Computed values

[r2SCAN+SOC] FrAsSe3 in P21: spin-orbit-induced spin splitting in the valence band = 120 meV, CB spin splitting = 31 meV
[r2SCAN+SOC] Cs4CaZn3F12 (cesium calcium zinc fluoride) in R-3m: spin-orbit-induced spin splitting in the valence band = 0.00 meV, α (VB spin splitting) = 0.00 eV Å, CB spin splitting = 0.00 meV, linear spin-splitting coefficient of the conduction band = 0.00 eV Å
[r2SCAN+SOC] LiYF4 (YLF) in I41/a: spin-orbit-induced spin splitting in the valence band = 0.00 meV, α (VB spin splitting) = 0.00 eV Å, CB spin splitting = 0.00 meV, linear spin-splitting coefficient of the conduction band = 0.00 eV Å
[r2SCAN+SOC] Rb2CuInCl6 (rubidium copper indium chloride) in Fm-3m: spin-orbit-induced spin splitting in the valence band = 0.00 meV, α (VB spin splitting) = 0.00 eV Å, CB spin splitting = 0.00 meV, linear spin-splitting coefficient of the conduction band = 0.00 eV Å
[r2SCAN+SOC] BaYAuSeS2 in Cmcm: spin-orbit-induced spin splitting in the valence band = 0.00 meV, α (VB spin splitting) = 0.00 eV Å, CB spin splitting = 0.00 meV, linear spin-splitting coefficient of the conduction band = 0.00 eV Å
[r2SCAN+SOC] KSbH2Br8 in P-1: spin-orbit-induced spin splitting in the valence band = 0.00 meV, α (VB spin splitting) = 0.00 eV Å, CB spin splitting = 0.00 meV, linear spin-splitting coefficient of the conduction band = 0.00 eV Å
[r2SCAN+SOC] RbAg3GeS4 in P21/m: spin-orbit-induced spin splitting in the valence band = 0.00 meV, α (VB spin splitting) = 0.00 eV Å, CB spin splitting = 0.00 meV, linear spin-splitting coefficient of the conduction band = 0.00 eV Å
[r2SCAN+SOC] BaAs2S4 in P1: spin-orbit-induced spin splitting in the valence band = 10 meV, CB spin splitting = 25 meV
[r2SCAN+SOC] K2HgZnBr6 in R3: spin-orbit-induced spin splitting in the valence band = 17 meV, α (VB spin splitting) = 0.24 eV Å, CB spin splitting = 0.00 meV, linear spin-splitting coefficient of the conduction band = 0.08 eV Å
[r2SCAN+SOC] C20H11N3 in P-1: spin-orbit-induced spin splitting in the valence band = 0.00 meV, α (VB spin splitting) = 0.00 eV Å, CB spin splitting = 0.00 meV, linear spin-splitting coefficient of the conduction band = 0.00 eV Å
[r2SCAN+SOC] Li4TiSe4 (lithium titanium selenide) in I-42m: spin-orbit-induced spin splitting in the valence band = 40 meV, α (VB spin splitting) = 0.42 eV Å, CB spin splitting = 0.00 meV
[r2SCAN+SOC] K6ZnS4 in P63mc: spin-orbit-induced spin splitting in the valence band = 6 meV, α (VB spin splitting) = 0.06 eV Å, CB spin splitting = 0.00 meV
[r2SCAN+SOC] CaSnSiO5 in C2/c: spin-orbit-induced spin splitting in the valence band = 0.00 meV, α (VB spin splitting) = 0.00 eV Å, CB spin splitting = 0.00 meV, linear spin-splitting coefficient of the conduction band = 0.00 eV Å
[r2SCAN+SOC] SrGeOS in Pbcm: spin-orbit-induced spin splitting in the valence band = 0.00 meV, α (VB spin splitting) = 0.00 eV Å, CB spin splitting = 0.00 meV, linear spin-splitting coefficient of the conduction band = 0.00 eV Å
[r2SCAN+SOC] C12H7CuF5N in P-1: spin-orbit-induced spin splitting in the valence band = 0.00 meV, α (VB spin splitting) = 0.00 eV Å, CB spin splitting = 0.00 meV, linear spin-splitting coefficient of the conduction band = 0.00 eV Å
[r2SCAN+SOC] NaBiCd2Cl8 (sodium bismuth cadmium chloride) in P2/m: spin-orbit-induced spin splitting in the valence band = 0.00 meV, α (VB spin splitting) = 0.00 eV Å, CB spin splitting = 0.00 meV, linear spin-splitting coefficient of the conduction band = 0.00 eV Å